Computed values

When La2 Se5 Zr1 in Pnma is calculated with r2SCAN+rVV10, the vibrational entropy (50 K) is 36.8 J/(mol K), the vibrational entropy (100 K) is 113.6 J/(mol K), the vibrational entropy (200 K) is 229.6 J/(mol K), the vibrational entropy (298 K) is 304.8 J/(mol K), the vibrational entropy (600 K) is 440.8 J/(mol K) and the vibrational entropy (1000 K) is 542.4 J/(mol K).
When MoTe2 (P63/mmc) is measured, the standard entropy is 115.27 J/(mol K). We ran r2SCAN+rVV10 on alpha-molybdenum(IV) telluride (MoTe2) and found that its vibrational entropy (50 K) is 12.0 J/(mol K), its vibrational entropy (100 K) is 37.2 J/(mol K), its vibrational entropy (200 K) is 77.7 J/(mol K), its vibrational entropy (298 K) is 105.3 J/(mol K), its vibrational entropy (600 K) is 156.0 J/(mol K) and its vibrational entropy (1000 K) is 193.8 J/(mol K).
We ran DFT (r2SCAN) on B4 Ca1 F2 O6 in P-1 and found that its vibrational entropy (50 K) is 16 J/(mol K), its vibrational entropy (100 K) is 51 J/(mol K), its vibrational entropy (200 K) is 121 J/(mol K), its vibrational entropy (298 K) is 182 J/(mol K), its vibrational entropy (600 K) is 338 J/(mol K) and its vibrational entropy (1000 K) is 481 J/(mol K).
We ran DFT (r2SCAN) on S3 Sc1 Y1 in Pnma and found that its vibrational entropy (50 K) is 12.0 J/(mol K), its vibrational entropy (100 K) is 42.0 J/(mol K), its vibrational entropy (200 K) is 100.5 J/(mol K), its vibrational entropy (298 K) is 143.5 J/(mol K), its vibrational entropy (600 K) is 226.5 J/(mol K) and its vibrational entropy (1000 K) is 289.0 J/(mol K).
When H4 Mg1 Ni1 Yb1 in P213 is calculated with DFT (r2SCAN), the vibrational entropy (50 K) is 20.3 J/(mol K), the vibrational entropy (100 K) is 46.2 J/(mol K), the vibrational entropy (200 K) is 89.6 J/(mol K), the vibrational entropy (298 K) is 123.9 J/(mol K), the vibrational entropy (600 K) is 206.5 J/(mol K) and the vibrational entropy (1000 K) is 282.1 J/(mol K).
When Hf1 O6 Sr1 W1 in P-31c is calculated with DFT (r2SCAN), the vibrational entropy (50 K) is 22.5 J/(mol K), the vibrational entropy (100 K) is 62.1 J/(mol K), the vibrational entropy (200 K) is 136.8 J/(mol K), the vibrational entropy (298 K) is 198.0 J/(mol K), the vibrational entropy (600 K) is 332.1 J/(mol K) and the vibrational entropy (1000 K) is 441.0 J/(mol K).
We ran r2SCAN+rVV10 on Fe4TeSe3 in Amm2 and found that its vibrational entropy (50 K) is 37.6 J/(mol K), its vibrational entropy (100 K) is 102.4 J/(mol K), its vibrational entropy (200 K) is 208.0 J/(mol K), its vibrational entropy (298 K) is 280.8 J/(mol K), its vibrational entropy (600 K) is 416.0 J/(mol K) and its vibrational entropy (1000 K) is 516.8 J/(mol K).
We ran r2SCAN+rVV10 on Ca3Bi2Te6 in R-3m and found that its vibrational entropy (50 K) is 88 J/(mol K), its vibrational entropy (100 K) is 217 J/(mol K), its vibrational entropy (200 K) is 385 J/(mol K), its vibrational entropy (298 K) is 491 J/(mol K), its vibrational entropy (600 K) is 680 J/(mol K) and its vibrational entropy (1000 K) is 820 J/(mol K).